r2SCAN predicts that Pt7Sn3 (C2/m, monoclinic) has a spectral reflectance R(λ) at 450 nm of 56 %, a spectral reflectance R(λ) at 550 nm of 60 %, a spectral reflectance R(λ) at 633 nm of 62 % and a spectral reflectance R(λ) at 650 nm of 62 %.
r2SCAN + spin-orbit coupling gives CuSbS3 (R-3) (remark: The undoped crystal's own electrons and holes change the coefficient by 10 μV/K or more up to 10¹⁸ per cm³ at 300 K, up to 10¹⁹ at 600 K and up to 10²⁰ at 900 K, and the second set's often at heavier doping and lower temperature too. Those values, of which some even have their sign reversed, hang on the gap, and on giving electrons and holes the same relaxation time. r2SCAN usually makes a gap too narrow. HSE06 gives these bands a gap of 0.86 eV) a thermopower S (undoped, T = 300 K) of -326 μV K⁻¹, a thermopower S (undoped, T = 600 K) of -132 μV K⁻¹ and a thermopower S (undoped, T = 900 K) of -57 μV K⁻¹.
r2SCAN gives BaHfN2 (P4/nmm, tetragonal) a bulk modulus B of 112 GPa.
r2SCAN gives Rb6Te2O9 (C2/c, monoclinic) (remark: without LO-TO splitting) a highest optical phonon frequency at Γ of 807 cm-1.
r2SCAN gives Y3Mg4Ag (P4/mmm) a mean Y Bader volume of 23.5 Å^3, a mean Mg Bader volume of 23.2 Å^3 and a mean Ag Bader volume of 38.6 Å^3.
PBEsol gives Mg5TiGa2 (C222, orthorhombic) a formation energy from the elements of -0.03 eV per atom.
r2SCAN gives the (10-10) surface of GdAgGe (P-62m) (ending in half a plane of Ag over Ge) a work function φ of 3.98 eV.
r2SCAN gives Sr6FeIr2O12 (C2/m, monoclinic) a formation energy from the elements of -2.32 eV per atom.